Computed values

At the GFN1-xTB (tight binding) level, PdAg6 [R-3m] shows a cell volume (hexagonal axes, Z = 3) of 390.1 Å³ and a volume per atom of 18.58 Å³.
At the DFT-PBEsol level, hexagonal C40 titanium disilicide shows a cell volume of 124.4 Å³ and a number of formula units Z of 3.